Simulation summary

Calculations on FeTaS4 (P-6m2) with LDA (remark: another spin order may be lower) yield a total magnetic moment of 1.32 μB per formula unit. Calculations on ZnMn2Se4 (Fd-3m) with r²SCAN yield a net moment of 8.00 μB/formula unit. Calculations on Cs3NaTe (Cmc21) with GGA-PBE yield a magnetic moment per formula unit of 0.00 μB. With r²SCAN, we obtain for Al2VO4 (P4122) a total magnetic moment per formula unit of 0.00 μB. With PBE+U, we obtain for GdRu6GaGe5 (P6mm) (remark: another spin order may be lower) a magnetic moment of 6.92 μB/formula unit. Calculations on Zr2Cr6Fe11 (R-3m) with GGA-PBE (remark: another spin order may be lower) yield a magnetic moment of 16.32 μB/formula unit. Calculations on VCuCd2 (P4/mmm) with GGA-PBEsol (remark: not the ground state) yield a net moment of 1.97 μB per formula unit. With r²SCAN, we obtain for LaMnO3 (Imma) a magnetic moment of 4.0 μB/formula unit. Calculations on FePtAl (P63/mmc) with r²SCAN yield a net magnetic moment per formula unit of 3.02 μB. With BEEF-vdW, we obtain for Co2Si (P-62m) a magnetic moment of 1.73 μB per formula unit. With LDA, we obtain for Co4Al3Ge (Pmmm) a total magnetic moment of 0.00 μB/formula unit. Calculations on Ta4SiAs3 (Pmm2) with r2SCAN+rVV10 yield a total magnetic moment of 0.00 μB/formula unit.